Ge3Si in P-4m2 by DFT (r2SCAN) → vibrational entropy at 50 K 10.0 J/(mol K), vibrational entropy at 100 K 33.6 J/(mol K), vibrational entropy at 200 K 78.0 J/(mol K), vibrational entropy at 298 K 111.6 J/(mol K), vibrational entropy at 600 K 176.8 J/(mol K), vibrational entropy at 1000 K 226.8 J/(mol K)
zirconium tin fluoride (ZrSnF₆) in P2/c, monoclinic by r2SCAN+rVV10 → vibrational entropy at 50 K 18.4 J/(mol K), vibrational entropy at 100 K 58.4 J/(mol K), vibrational entropy at 200 K 140.8 J/(mol K), vibrational entropy at 298 K 204.8 J/(mol K), vibrational entropy at 600 K 332.8 J/(mol K), vibrational entropy at 1000 K 432.0 J/(mol K)